First-principles data

K2Sb2SeS3 (P1); r2SCAN+rVV10; energy above the ground-state hull 4 meV per atom; cohesion energy 3.27 eV/atom; D$_{calc}$ 3.48 g/cm3; formation energy per atom including spin-orbit coupling -0.846 eV/atom
Li$_{5}$SbO$_{5}$ (C2/m, no. 12); DFT (r2SCAN); energy above the ground-state hull 0.0 meV per atom; cohesion energy 4.28 eV/atom; D$_{calc}$ 3.69 g/cm3; formation energy per atom including spin-orbit coupling -2.034 eV/atom
RbAuO (I4/mmm, no. 139); DFT (r2SCAN); energy above the ground-state hull 0.0 meV per atom; cohesion energy 3.27 eV/atom; D$_{calc}$ 6.86 g/cm3; formation energy per atom including spin-orbit coupling -0.930 eV/atom
Na4CuPd3O8 (C2/m); r2SCAN+U; energy above the ground-state hull 24 meV per atom; D$_{calc}$ 5.44 g/cm3
ZrSe$_{2}$IBr (P$\bar{1}$, no. 2); r2SCAN+rVV10; energy above the ground-state hull 0.0 meV per atom; cohesion energy 4.03 eV/atom; D$_{calc}$ 5.06 g/cm3; formation energy per atom including spin-orbit coupling -1.162 eV/atom
NaLiTeCl$_{6}$ (P$\bar{3}$1c, no. 163); r2SCAN+rVV10; energy above the ground-state hull 9 meV per atom; cohesion energy 2.85 eV/atom; D$_{calc}$ 2.79 g/cm3; formation energy per atom including spin-orbit coupling -1.380 eV/atom
ZnO (R3m, no. 160); DFT (r2SCAN); energy above the ground-state hull 0.0 meV per atom; cohesion energy 3.79 eV/atom; D$_{calc}$ 5.72 g/cm3; vs experiment: ZnO (P63mc): cohesive energy 174 kcal/mol (four-coordinate structure); ZnO (zincite, P63mc): density 5.606 g/cm³
KAlMo$_{2}$O$_{8}$ (P$\bar{3}$m1, no. 164); DFT (r2SCAN); energy above the ground-state hull 0.0 meV per atom; cohesion energy 5.64 eV/atom; D$_{calc}$ 3.42 g/cm3; vs experiment: density 3.42 g/cm³ (directly measured density)
Cs$_{3}$VOF$_{5}$ (I4mm, no. 107); r2SCAN+U; energy above the ground-state hull 0.0 meV per atom; D$_{calc}$ 4.44 g/cm3
Cs2HfCl4F2 (C2/m); r2SCAN+rVV10; energy above the ground-state hull 29 meV per atom; cohesion energy 4.54 eV/atom; D$_{calc}$ 4.26 g/cm3; formation energy per atom including spin-orbit coupling -2.845 eV/atom
K$_{2}$LiCdCl$_{5}$ (Cmc2$_{1}$, no. 36); r2SCAN+rVV10; energy above the ground-state hull 12 meV per atom; cohesion energy 3.24 eV/atom; D$_{calc}$ 2.77 g/cm3
Sr$_{2}$BiGaO$_{5}$ (Cmc2$_{1}$, no. 36); DFT (r2SCAN); energy above the ground-state hull 105 meV per atom; cohesion energy 4.80 eV/atom; D$_{calc}$ 6.46 g/cm3; formation energy per atom including spin-orbit coupling -2.210 eV/atom
BeIBr (Ima2); r2SCAN+rVV10; energy above the ground-state hull 13 meV per atom; cohesion energy 3.15 eV/atom; D$_{calc}$ 3.90 g/cm3; formation energy per atom including spin-orbit coupling -0.868 eV/atom
BaLuCo$_{4}$O$_{7}$ (Pna2$_{1}$, no. 33); r2SCAN+U; energy above the ground-state hull 0.0 meV per atom; D$_{calc}$ 6.31 g/cm3
CsTlGeO$_{2}$Se (P$\bar{1}$, no. 2); r2SCAN+rVV10; energy above the ground-state hull 85 meV per atom; cohesion energy 3.95 eV/atom; D$_{calc}$ 5.78 g/cm3; formation energy per atom including spin-orbit coupling -1.333 eV/atom
Li$_{3}$LaBi$_{2}$S$_{6}$ (C2/m, no. 12); DFT (r2SCAN); energy above the ground-state hull 19 meV per atom; cohesion energy 3.85 eV/atom; D$_{calc}$ 4.79 g/cm3; formation energy per atom including spin-orbit coupling -1.206 eV/atom